With r2SCAN meta-GGA, we obtain for orthorhombic cesium tetrachlorocuprate(II) [Pnma] an enthalpy of formation of -1.7 eV per atom. Calculations on tetragonal lithium thallium aluminum selenide (Li2TlAlSe4) [I-4] with r2SCAN+rVV10 yield a convex hull distance ΔE_hull of 0.0 meV per atom, a cohesive energy (E_coh) of 3.50 eV per atom, a ρ of 4.70 g/cm3 and a formation enthalpy with spin-orbit coupling of -0.982 eV per atom. With DFT-LDA, we obtain for rhombohedral barium bismuth telluride (BaBi2Te4) [R-3m] an enthalpy of formation of -0.6 eV per atom. With r2SCAN+rVV10 with HSE06 band edges, we obtain for hydrogen at an interstitial site (H_{i}) in trigonal ordered Mg0.5Cd0.5Se [P3m1] (in the growth that favours it most) a defect formation enthalpy with the Fermi energy at midgap of 1.59 eV. Calculations on orthorhombic BiP2O6 [Cmcm] with r2SCAN meta-GGA yield an imaginary part of the interband dielectric function at 0.5 eV of 0.01, an imaginary part of the interband dielectric function at 0.75 eV of 0.01, an imaginary part of the interband dielectric function at 1 eV of 0.01, an imaginary part of the interband dielectric function at 1.25 eV of 0.01, an imaginary part of the interband dielectric function at 1.5 eV of 0.01 and an imaginary part of the interband dielectric function at 2 eV of 0.02. Calculations on Ba2NpO5 [C2/c] with r2SCAN meta-GGA yield an electron effective mass along the c axis of 1.7 mₑ and an effective electron mass in the b direction of 11 mₑ. With r2SCAN with spin–orbit coupling, we obtain for Cu2HgGeTeS3 [Cm] (remark: The undoped crystal's own electrons and holes change the coefficient by 10 μV/K or more up to 10¹⁸ per cm³ at 300 K, up to 10¹⁹ at 600 K and up to 10²⁰ at 900 K, and the second set's often at heavier doping and lower temperature too. Those values, of which some even have their sign reversed, hang on the gap, and on giving electrons and holes the same relaxation time. r2SCAN usually makes a gap too narrow. HSE06 gives these bands a gap of 0.80 eV) a Seebeck coefficient α at 300 K without doping of -229 μV K⁻¹, a Seebeck coefficient α at 600 K without doping of -132 μV K⁻¹ and a Seebeck coefficient α at 900 K without doping of -107 μV K⁻¹. Calculations on tetragonal Mg-Zr-Co compound MgZr3Co2 [P4/mmm] with r2SCAN meta-GGA (remark: doubtful: it includes the strain energy of another functional's geometry) yield an enthalpy of formation of -0.2 eV per atom.